Simulation summary

formula & symmetry & system & method & lattice thermal conductivity along c at 300 K by the Boltzmann equation in r2SCAN [W/(m K)] \\
\hline
cubic K$_{6}$Mg$_{3}$As$_{4}$S$_{16}$ & I-43d & temperature: 300 & DFT-r2SCAN & 0.89 \\
stannite-type Cu$_{2}$HgSiTe$_{4}$ & - & temperature: 300 & DFT-r2SCAN & 2.06 \\
cubic CsPaO$_{3}$ & Pm-3m & temperature: 300 & DFT-r2SCAN & 8.34 \\
monoclinic Mg$_{2}$Cd$_{2}$TeSe$_{3}$ & C2 & temperature: 300 & DFT-r2SCAN & 4.83 \\
monoclinic Sr$_{2}$La$_{2}$O$_{5}$ & C2/c & temperature: 300 & DFT-r2SCAN & 1.86 \\
monoclinic PbSnGeTe$_{3}$ & Cm & temperature: 300 & DFT-r2SCAN & 0.87 \\
monoclinic TaNbSiTe$_{4}$ & P2$_{1}$/c & temperature: 300 & r²SCAN+rVV10 & 17.54 \\
orthorhombic ZnInAsTe & Pmm2 & temperature: 300 & DFT-r2SCAN & 7.82 \\